DFT results

Calculations on LaYCu2O2Se2 [P4mm] with DFT (r2SCAN) yield a vib. free energy (50 K) of 36 meV/atom, a vib. free energy (100 K) of 31 meV/atom, a vib. free energy (200 K) of 11 meV/atom, a vib. free energy (298 K) of -19 meV/atom, a vib. free energy (600 K) of -153 meV/atom and a vib. free energy (1000 K) of -390 meV/atom.

Calculations on FeSi₆₄ [P4̄3m, #215] with DFT (r2SCAN) yield a vib. free energy (50 K) of 62 meV/atom, a vib. free energy (100 K) of 60 meV/atom, a vib. free energy (200 K) of 52 meV/atom, a vib. free energy (298 K) of 36 meV/atom, a vib. free energy (600 K) of -49 meV/atom and a vib. free energy (1000 K) of -219 meV/atom.

With DFT (r2SCAN), we obtain for BaGa4 [I4/mmm] a vib. free energy (50 K) of 22 meV/atom, a vib. free energy (100 K) of 16 meV/atom, a vib. free energy (200 K) of -9 meV/atom, a vib. free energy (298 K) of -45 meV/atom, a vib. free energy (600 K) of -201 meV/atom and a vib. free energy (1000 K) of -468 meV/atom.

Calculations on Mg2ScCr3Se8 [R-3m] with DFT (r2SCAN) yield a vib. free energy (50 K) of 33 meV/atom, a vib. free energy (100 K) of 30 meV/atom, a vib. free energy (200 K) of 12 meV/atom, a vib. free energy (298 K) of -16 meV/atom, a vib. free energy (600 K) of -144 meV/atom and a vib. free energy (1000 K) of -374 meV/atom.